First-principles data

| formula | functional | remark | W<sub>sep</sub> [J m-2] |
|---|---|---|---|
| LaTe (100)/ScNiSb (110) junction | r2SCAN+rVV10 | this method failed a lab check: work of separation | 1.24 |